Simulation summary

Cr₂WCo₅ (Cmmm) by HSE06 (remark: doubtful: the cell isn't fully relaxed; another spin order may be lower) → net moment 13.87 μB per formula unit
MnAu (Pm-3m) by LDA (remark: not the ground state) → net moment 3.90 μB per formula unit
Sc₃IrAg₂ (P3̄m1) by r2SCAN → net moment 0.00 μB per formula unit
InThTe (P4/nmm) by r²SCAN+rVV10 → net moment 0.00 μB per formula unit
NiTa₂Cl₁₂ (P1̄) by B1WC (remark: another spin order may be lower) → net moment 2.00 μB per formula unit
Li₂Cr₂O₇ (P3̄) by r²SCAN+rVV10 → net moment 0.00 μB per formula unit
Mn5HgS2Te4 (P3m1) by r2SCAN (remark: not the ground state) → net moment 25.00 μB per formula unit
K₂Mn₄Zn₂O₇ (P4₂/mnm) by r2SCAN → net moment 0.00 μB per formula unit
Rb₂VPoSe₂ (C2/m) by r²SCAN+rVV10 → net moment 0.00 μB per formula unit
KCuFe₂O₄ (Pc) by r2SCAN → net moment 0.00 μB per formula unit
BiVO4 (Cmc21) by PBE → net moment 0.00 μB per formula unit
YMnAl (Imma) by r2SCAN → net moment 0.00 μB per formula unit
RbReO3S (P21/c) by r2SCAN → net moment 0.00 μB per formula unit
KBaFe₃O₆ (P2₁) by r²SCAN+U → net moment 0.00 μB per formula unit
MnPt3Ga2 (P-3m1) by r²SCAN+SOC (remark: not the ground state) → net moment 4.24 μB per formula unit
La3In (I4/mmm) by r2SCAN (remark: the magnetic order is undecided) → net moment 0.70 μB per formula unit
HgBeO₂ (P1) by r²SCAN+rVV10 → net moment 0.00 μB per formula unit
Pt₄In₄Al (R3̄m) by r2SCAN → net moment 0.00 μB per formula unit
Cu5FeGa4Rh2O13 (P-6m2) by r²SCAN+U+rVV10 (remark: the magnetic order is undecided) → net moment 0.00 μB per formula unit
TiFe3Al2 (P4/mmm) by PBEsol+SOC (remark: another spin order may be lower) → net moment 1.32 μB per formula unit
LiZr₃Te₆ (P3̄m1) by optB86b-vdW → net moment 0.00 μB per formula unit
MnAl (Pm3̄m) by LDA (remark: another spin order may be lower) → net moment 1.79 μB per formula unit
LiCrVF₆ (P3̄1c) by PBE → net moment 6.00 μB per formula unit
Mg₃Cd₅O₈ (R3̄m) by r2SCAN → net moment 0.00 μB per formula unit
Ti2AlN (P63/mmc) by r2SCAN → net moment 0.00 μB per formula unit
Sn₅TeS₄ (Pnma) by r2SCAN → net moment 0.00 μB per formula unit
Sr₂ZnTeO₆ (I4/m) by r2SCAN → net moment 0.00 μB per formula unit
CuMg31O32 (Pm-3m) by r2SCAN → net moment 1.00 μB per formula unit
Y₃Mn₂Ru₄ (P1̄) by r2SCAN → net moment 2.11 μB per formula unit
ScNiIrSn (F4̄3m) by r2SCAN → net moment 0.00 μB per formula unit
Sn₂CrMoS₈ (P3m1) by rVV10 (remark: not the ground state) → net moment 2.01 μB per formula unit
AlVTa₂O₈ (I4̄) by HSE06 (remark: another spin order may be lower) → net moment 2.00 μB per formula unit